With r2SCAN+rVV10, we obtain for chalcopyrite CuAlTe2 (300 K) a cubic force at classical thermal amplitudes (% of harmonic) of 21, a four-phonon percentage of the total scattering rate of heat-carrying phonons of 17 and a percentage contribution of tunneling to thermal conductivity of 1.
Calculations on La2Zn2SbAsO2 [P4mm] (at 600 K) with r²SCAN yield a cubic force at classical thermal amplitudes (% of harmonic) of 26, a four-phonon percentage of the total scattering rate of heat-carrying phonons of 14 and a percentage contribution of tunneling to thermal conductivity of 9.
With r²SCAN, we obtain for weberite-type Nd3NbO7 [Pnma] (300 K) a cubic force at classical thermal amplitudes (% of harmonic) of 15, a four-phonon percentage of the total scattering rate of heat-carrying phonons of 12 and a percentage contribution of tunneling to thermal conductivity of 25.
With r²SCAN, we obtain for Ba3MgSb2O9 [P63/mmc] (at 300 K) a cubic force at classical thermal amplitudes (% of harmonic) of 15, a four-phonon percentage of the total scattering rate of heat-carrying phonons of 12 and a percentage contribution of tunneling to thermal conductivity of 12.
With r²SCAN, we obtain for Sc4Se5S [C2/m] (600 K) a cubic force at classical thermal amplitudes (% of harmonic) of 28, a four-phonon percentage of the total scattering rate of heat-carrying phonons of 13 and a percentage contribution of tunneling to thermal conductivity of 14.
With r²SCAN, we obtain for ZnBeS2 [Cm] (600 K) a cubic force at classical thermal amplitudes (% of harmonic) of 25, a four-phonon percentage of the total scattering rate of heat-carrying phonons of 12 and a percentage contribution of tunneling to thermal conductivity of 2.
With r²SCAN, we obtain for CoInCr4Se8 [F-43m] (at 300 K) a cubic force at classical thermal amplitudes (% of harmonic) of 19, a four-phonon percentage of the total scattering rate of heat-carrying phonons of 9 and a percentage contribution of tunneling to thermal conductivity of 10.
With r2SCAN+rVV10, we obtain for Cs4Ga2Se5 [P-1] (300 K) a cubic force at classical thermal amplitudes (% of harmonic) of 24, a four-phonon percentage of the total scattering rate of heat-carrying phonons of 15 and a percentage contribution of tunneling to thermal conductivity of 37.